formula	symmetry	system	theory	result
Sn2BaTl2Te4	C2/m	+3% uniaxial strain along [010], other dimensions held	r2SCAN	lowest zone-centre optic mode frequency (negative when imaginary) 12.59 cm^-1
RbAu2SbSe4	I222	-	HSE06	theoretical minimum vertical gap between the valence and conduction bands 1.27 eV; theoretical electronic band gap Eg with SOC included 1.24 eV; theoretical lowest direct bandgap including spin-orbit interaction 1.24 eV
SrZnC2O6 (0001) surface	R-3	terminated by half a plane of Zn over CO3, from the bulk band edges	r2SCAN	conduction band minimum below the vacuum level 2.06 eV
C32H28N2S4	P-1	-	r2SCAN+rVV10	m*_DOS (electrons) 9.9 m_0; effective DOS Nc (T = 300 K) 7.8e+20 per cm³; gap to the next-higher conduction band 0.27 eV; valence-band hole effective mass 14 m_0; density of states effective mass of holes 12 m_0; effective density of states in the valence band at 300 K 1e+21 per cm³